Simulation summary

tungsten digermanide [I4/mmm, No. 139] by GGA-PBEsol -> lowest zone-centre optic mode frequency (negative when imaginary) 172.3 cm-1